Simulation summary

Boltzmann equation in r2SCAN gives HfGeO₄ [No. 141] (temperature: 300) an average lattice thermal conductivity at room temperature from the Boltzmann transport equation with r2SCAN of 12.95 W m-1 K-1, a minimum over directions of the lattice thermal conductivity κl at room temperature from r2SCAN Boltzmann transport of 12.26 W m-1 K-1, a r2SCAN Boltzmann-transport lattice thermal conductivity anisotropy (highest/lowest direction) at room temperature of 1.17, a mean phonon Γ/ω at room temperature (r2SCAN BTE) of 1.37 % and a ratio of coherence conductivity κc to total lattice thermal conductivity κL at room temperature (BTE with the r2SCAN functional) of 2.85 %.
Boltzmann equation in r2SCAN+rVV10 gives SnAl₂MgSb₄ [No. 82] (temperature: 300) an average lattice thermal conductivity at room temperature from the Boltzmann transport equation with r2SCAN of 14.71 W m-1 K-1, a minimum over directions of the lattice thermal conductivity κl at room temperature from r2SCAN Boltzmann transport of 13.01 W m-1 K-1, a r2SCAN Boltzmann-transport lattice thermal conductivity anisotropy (highest/lowest direction) at room temperature of 1.20, a mean phonon Γ/ω at room temperature (r2SCAN BTE) of 0.63 % and a ratio of coherence conductivity κc to total lattice thermal conductivity κL at room temperature (BTE with the r2SCAN functional) of 0.35 %.
Boltzmann equation in r2SCAN gives SnHfO₄ [No. 13] (temperature: 300) an average lattice thermal conductivity at room temperature from the Boltzmann transport equation with r2SCAN of 15.80 W m-1 K-1, a smallest principal value of the lattice thermal conductivity tensor at room temperature calculated with the r²SCAN functional of 12.3 W m-1 K-1, a r2SCAN Boltzmann-transport lattice thermal conductivity anisotropy (highest/lowest direction) at room temperature of 1.50, a mean phonon Γ/ω at room temperature (r2SCAN BTE) of 1.09 % and a ratio of coherence conductivity κc to total lattice thermal conductivity κL at room temperature (BTE with the r2SCAN functional) of 1.94 %.
Boltzmann equation in r2SCAN gives MgCaO₂ [No. 166] (temperature: 300, grain: 20) an average lattice thermal conductivity at room temperature from the Boltzmann transport equation with r2SCAN of 14.79 W m-1 K-1, a minimum over directions of the lattice thermal conductivity κl at room temperature from r2SCAN Boltzmann transport of 14.05 W m-1 K-1, a r2SCAN Boltzmann-transport lattice thermal conductivity anisotropy (highest/lowest direction) at room temperature of 1.16, a mean phonon Γ/ω at room temperature (r2SCAN BTE) of 1.76 %, a ratio of coherence conductivity κc to total lattice thermal conductivity κL at room temperature (BTE with the r2SCAN functional) of 1.99 % and an isotropically averaged lattice contribution to the thermal conductivity for a crystallite size of 20 nm at room temperature (DFT, r2SCAN) of 7.4 W m-1 K-1.
Boltzmann equation in r2SCAN predicts that MgZnO2 [P3m1] (temperature: 300) has an average lattice thermal conductivity at room temperature from the Boltzmann transport equation with r2SCAN of 45.91 W m-1 K-1, a smallest principal value of the lattice thermal conductivity tensor at room temperature calculated with the r²SCAN functional of 35.5 W m-1 K-1, a r2SCAN Boltzmann-transport lattice thermal conductivity anisotropy (highest/lowest direction) at room temperature of 1.44, a mean phonon Γ/ω at room temperature (r2SCAN BTE) of 0.85 % and a ratio of coherence conductivity κc to total lattice thermal conductivity κL at room temperature (BTE with the r2SCAN functional) of 0.25 %.
Boltzmann equation in r2SCAN+rVV10 gives CuTeSeI [No. 14] (temperature: 300) an average lattice thermal conductivity at room temperature from the Boltzmann transport equation with r2SCAN of 0.81 W m-1 K-1, a minimum over directions of the lattice thermal conductivity κl at room temperature from r2SCAN Boltzmann transport of 0.29 W m-1 K-1, a r2SCAN Boltzmann-transport lattice thermal conductivity anisotropy (highest/lowest direction) at room temperature of 4.74, a mean phonon Γ/ω at room temperature (r2SCAN BTE) of 2.83 % and a ratio of coherence conductivity κc to total lattice thermal conductivity κL at room temperature (BTE with the r2SCAN functional) of 7.37 %.
Boltzmann equation in r2SCAN gives ZnGa2GeN4 [I-42m] (temperature: 300, grain: 20) an average lattice thermal conductivity at room temperature from the Boltzmann transport equation with r2SCAN of 88.60 W m-1 K-1, a minimum over directions of the lattice thermal conductivity κl at room temperature from r2SCAN Boltzmann transport of 86.96 W m-1 K-1, a r2SCAN Boltzmann-transport lattice thermal conductivity anisotropy (highest/lowest direction) at room temperature of 1.06, a mean phonon Γ/ω at room temperature (r2SCAN BTE) of 0.39 %, a ratio of coherence conductivity κc to total lattice thermal conductivity κL at room temperature (BTE with the r2SCAN functional) of 0.20 % and an isotropically averaged lattice contribution to the thermal conductivity for a crystallite size of 20 nm at room temperature (DFT, r2SCAN) of 11.1 W m-1 K-1.
Boltzmann equation in r2SCAN predicts that ZnSb₂ [No. 14] (temperature: 300) has an average lattice thermal conductivity at room temperature from the Boltzmann transport equation with r2SCAN of 6.65 W m-1 K-1, a minimum over directions of the lattice thermal conductivity κl at room temperature from r2SCAN Boltzmann transport of 5.59 W m-1 K-1, a r2SCAN Boltzmann-transport lattice thermal conductivity anisotropy (highest/lowest direction) at room temperature of 1.53, a mean phonon Γ/ω at room temperature (r2SCAN BTE) of 0.93 % and a ratio of coherence conductivity κc to total lattice thermal conductivity κL at room temperature (BTE with the r2SCAN functional) of 1.65 %.